Simulation summary

| compound | space group | theory | result |
|---|---|---|---|
| ZrCo2P2 | I4/mmm | DFT (PBEsol) | volume of the unit cell 124.2 Å³; number of atoms in the cell 10 |
| HfTi₂Se | Cmcm | r2SCAN meta-GGA | volume of the unit cell (16 atoms) 278.1 Å³ |
| In₂PSb | P3m1 | r2SCAN meta-GGA | volume of the unit cell (4 atoms) 121.2 Å³ |
| KNaNb2O6 | R3m | r2SCAN meta-GGA | volume of the unit cell (hexagonal axes, 30 atoms) 381.9 Å³ |